DFT results

compound  symmetry  method  r2SCAN-calculated heat capacity Cp at 300 K [J/(mol K)]  experiment
tetragonal PrNi₂As₂  No. 139  r²SCAN, quasi-harmonic to first order, at constant pressure, with the electrons' part, if any  123.5  -
triclinic Ni₇CuP₁₆  No. 2  r²SCAN, quasi-harmonic to first order, at constant pressure, with the electrons' part, if any  504  -
rock-salt MnS  -  r²SCAN, quasi-harmonic to first order, at constant pressure  47.8  heat capacity = 50 J/(mol K) (298 K)
trigonal BaCu₂S₂  No. 164  r²SCAN, quasi-harmonic to first order, at constant pressure, with the electrons' part, if any  125.5  -
orthorhombic YIn₂  No. 74  r²SCAN, quasi-harmonic to first order, at constant pressure, with the electrons' part, if any  75.9  -
cubic LaB₆  No. 221  r²SCAN, quasi-harmonic to first order, at constant pressure  96.6  heat capacity = 96.9 J/(mol K) (298.15 K)
monoclinic Nb₅Co₃B₁₀  No. 12  r²SCAN, quasi-harmonic to first order, at constant pressure, with the electrons' part, if any  319  -
rhombohedral CaAl₂Sb₂O₇  No. 155  r²SCAN, quasi-harmonic to first order, at constant pressure  221  -
rhombohedral CuMgScS₃  No. 160  r²SCAN+rVV10, quasi-harmonic to first order, at constant pressure  138.6  -
Cs2GeF6  Fm-3m  r²SCAN+rVV10, quasi-harmonic to first order, at constant pressure  200.7  -
monoclinic RbBa₂LuSi₂O₈  No. 15  r²SCAN, quasi-harmonic to first order, at constant pressure, with the electrons' part, if any  270  -
tetragonal CoNiBeSi  No. 131  r²SCAN, quasi-harmonic to first order, at constant pressure, with the electrons' part, if any  85.2  -
Li2BiSe2Br  P-3m1  r²SCAN, quasi-harmonic to first order, at constant pressure, with the electrons' part, if any  159.6  -
cubic Sc₂Cr₃O₁₂  No. 230  r²SCAN, quasi-harmonic to first order, at constant pressure, with the electrons' part, if any  303  -
Ho6WO12  R-3  r²SCAN, quasi-harmonic to first order, at constant pressure, with the electrons' part, if any  380  -
cubic Sc₃AlN  No. 221  r²SCAN, quasi-harmonic to first order, at constant pressure, with the electrons' part, if any  109.0  -
tetragonal NaPd₂In  No. 139  r²SCAN, quasi-harmonic to first order, at constant pressure, with the electrons' part, if any  100.4  -
GeSi2O6  P21/c  r²SCAN, quasi-harmonic to first order, at constant pressure, with the electrons' part, if any  141.3  -
monoclinic PmNbO₄  No. 15  r²SCAN, quasi-harmonic to first order, at constant pressure, with the electrons' part, if any  117.6  -
marcasite-type RuP₂  -  r²SCAN, quasi-harmonic to first order, at constant pressure  62.4  -
zinc-blende Ge₀.₅Si₀.₅  No. 216  r²SCAN, quasi-harmonic to first order, at constant pressure  21.5  -
CaLaTc4Si4  P4/mmm  r²SCAN, quasi-harmonic to first order, at constant pressure, with the electrons' part, if any  230  -
La3Au4Si4  Immm  r²SCAN, quasi-harmonic to first order, at constant pressure, with the electrons' part, if any  267  -
tetragonal PrNi₄Sn₂  No. 140  r²SCAN, quasi-harmonic to first order, at constant pressure, with the electrons' part, if any  173.6  -